FeNi in Pmmn | r2SCAN + spin-orbit coupling | orbital moments (spins along a, Ni): 0.042 μB | orbital moments (spins along c, Ni): 0.050 μB